DFT results

Formula, Space group, Method, Volume of the unit cell [Å³], Number of formula units Z
tetragonal MnPo, "P4/nmm, #129", r2SCANh, 134.1, 2
monoclinic Tl2CuAu3Se3, "P2/c, #13", r2SCAN+rVV10, 432.0, 2